Simulation summary

C14H24Pb2 [C2/m] by rVV10 => volume of the unit cell (80 atoms) 873.4 Å³, volume per atom 10.92 Å³
MgPb3 [Pm-3m] by DFT-PBEsol => unit cell volume 111.1 Å³, number of atoms in the cell 4
PrNi2Si2 [I4/mmm] by DFT-r2SCAN => cell volume 158.3 Å³, number of formula units Z 2
ordered cubic perovskite Pb2InNbO6 by DFT-HSE06 => unit cell volume (40 atoms) 548.9 Å³
TmNi4B [P6/mmm] by DFT-r2SCAN => conventional cell volume (Z = 2) 142.4 Å³, volume per atom 11.87 Å³
Sr2MgIr4Ga3 [P-4m2] by DFT-r2SCAN => cell volume 192.5 Å³, number of formula units Z 1
Nb4WCr [P4/mmm] by DFT-HSE06 => cell volume V (6 atoms) 98.54 Å³
La4Ru4SiGe3 [I4mm] by DFT-PBEsol => volume of the conventional unit cell 510.0 Å³, number of formula units Z 2
MoIrCuAl3 [P2/m] by SevenNet-0 (machine-learned potential) => conventional cell volume (Z = 1) 102.3 Å³
Hf5RhNi4 [P4/mmm] by DFT-PBEsol => unit cell volume (Z = 1) 157.3 Å³
Ti4O3N2 [C2/m] by DFT-r2SCAN => unit-cell volume (18 atoms) 181.1 Å³
Nb5Sn3 [I4/mcm] by DFT-r2SCAN => volume of the unit cell (Z = 4) 618.2 Å³
MnPdF4 [I4/mcm] by PBE+U => volume of the conventional unit cell 306.0 Å³, number of formula units Z 4
NaCaVF5 [C2/m] by DFT-r2SCAN => cell volume V (Z = 4) 443.8 Å³
C3GeSi6 [R3m] by DFT-HSE06 => volume of the conventional unit cell (hexagonal axes) 417.7 Å³, number of atoms in the cell 30
Sn2GeS3Se3 [P3m1] by r2SCAN+D3(BJ)-ATM => volume of the conventional unit cell 214.5 Å³, number of atoms in the cell 9